Calculated properties

Cu$_2$Sc$_2$O$_5$ (P2$_1$/m) | r²SCAN+U | unit cell volume 211.1 Å³ | number of atoms in the cell 18